Computed values

Crystal; Symmetry; System; Functional; Result
Ge2C3; R3m; -; PET-MAD-S 1.6 (machine-learned potential); lowest zone-center optical phonon frequency (negative if imaginary) 107.0 1/cm
Mo2Nb3Ti4; P-1; (01-3) surface plane; r²SCAN; surface energy 2.23 J m-2
TaS3 (tantalum trisulfide); P2_1/m; -; r2SCAN+rVV10; "perceptual lightness L* 70; CIE a* 0.00; CIE 1976 b* coordinate 12; C* (CIELAB color) 12"
Rb2SiSb2; Ibam; -; PBEsol; cell volume per atom 38.1 Å³/atom